DFT results

Q: What does DFT (PBEsol) give for HfSe [P63/mmc] (on the lattice of TiSe)?
A: The softest optical mode frequency at q = 0 (negative if unstable) is 157.4 cm⁻¹.